Calculated properties

CrTi2O5 (Cmmm) was studied in r2SCAN+U, where its mass per unit volume equals 3.72 g cm⁻³ and its formation energy ΔEcp relative to the most competing phases equals 105 meV/atom.

intermetallic GdMgAg (P-62m) was studied in GGA-PBE, where its mass per unit volume equals 6.56 g cm⁻³, its formation energy ΔEcp relative to the most competing phases equals -47 meV/atom, its cohesive energy Ec equals 2.86 eV/atom and its DOS at the Fermi level equals 1.00 per eV per atom.

Within r²SCAN, platinum lead phosphide (Pt6Pb2P) (I4/mmm) is found to have a mass per unit volume of 16.53 g cm⁻³, a cohesive energy Ec of 5.03 eV/atom and a DOS at the Fermi level of 0.419 per eV per atom.

Mg3InSb3 (C2221) was studied in r²SCAN, where its mass per unit volume equals 4.20 g cm⁻³, its formation energy ΔEcp relative to the most competing phases equals 60 meV/atom and its cohesive energy Ec equals 2.55 eV/atom.

cesium silver gold sulfide (Cs2AgAuS2) (Pmma) was studied in r2SCAN+rVV10, where its mass per unit volume equals 5.46 g cm⁻³, its formation energy ΔEcp relative to the most competing phases equals 1 meV/atom and its cohesive energy Ec equals 3.30 eV/atom.

Within GGA-PBE, CaMg(TeO3)2 (P3m1) is found to have a mass per unit volume of 3.93 g cm⁻³, a formation energy ΔEcp relative to the most competing phases of 48 meV/atom and a cohesive energy Ec of 4.50 eV/atom.

Within r²SCAN, intermetallic Ca5Au3 (I4/mcm) is found to have a mass per unit volume of 5.92 g cm⁻³, a formation energy ΔEcp relative to the most competing phases of -1 meV/atom, a cohesive energy Ec of 3.30 eV/atom and a DOS at the Fermi level of 0.56 per eV per atom.

Within GGA-PBE, La9Ni (Cmcm) is found to have a mass per unit volume of 6.35 g cm⁻³, a formation energy ΔEcp relative to the most competing phases of 10 meV/atom, a cohesive energy Ec of 4.35 eV/atom and a DOS at the Fermi level of 1.69 per eV per atom.

Within r2SCAN+rVV10, strontium lutetium sulfide (Sr2Lu2S5) (Amm2) is found to have a mass per unit volume of 5.15 g cm⁻³, a formation energy ΔEcp relative to the most competing phases of 74 meV/atom and a cohesive energy Ec of 5.54 eV/atom.

Within GGA-PBE, Ta2HSe4 (R3m) is found to have a mass per unit volume of 7.38 g cm⁻³, a formation energy ΔEcp relative to the most competing phases of -81 meV/atom, a cohesive energy Ec of 4.93 eV/atom and a DOS at the Fermi level of 0.39 per eV per atom.

BaZrO2F2 (Cmc2_1) was studied in r²SCAN, where its mass per unit volume equals 5.19 g cm⁻³, its formation energy ΔEcp relative to the most competing phases equals 86 meV/atom and its cohesive energy Ec equals 6.40 eV/atom.

Within r²SCAN, lanthanum indium antimonide (LaInSb2) (P4/nmm) is found to have a mass per unit volume of 6.88 g cm⁻³, a formation energy ΔEcp relative to the most competing phases of 193 meV/atom, a cohesive energy Ec of 3.55 eV/atom and a DOS at the Fermi level of 0.58 per eV per atom.

NaMgF3 (sodium magnesium fluoride) (Im-3) was studied in r²SCAN, where its mass per unit volume equals 3.06 g cm⁻³, its formation energy ΔEcp relative to the most competing phases equals 13 meV/atom and its cohesive energy Ec equals 4.58 eV/atom. As measured, NaMgF3 (neighborite, perovskite type, Pcmn, Pnma) has a density of 3.058 g/cm³ (X-ray density).

Within r²SCAN, KFeSc2S5 (P3m1) is found to have a mass per unit volume of 2.99 g cm⁻³ and a cohesive energy Ec of 4.75 eV/atom.

Within vdW-DF-cx, rhodium niobium oxide (RhNbO4) (Cmm2) is found to have a mass per unit volume of 6.48 g cm⁻³ and a DOS at the Fermi level of 0.253 per eV per atom.

Within r²SCAN, ScZrCo (Fmmm) is found to have a mass per unit volume of 5.76 g cm⁻³, a formation energy ΔEcp relative to the most competing phases of 86 meV/atom, a cohesive energy Ec of 4.96 eV/atom and a DOS at the Fermi level of 0.64 per eV per atom.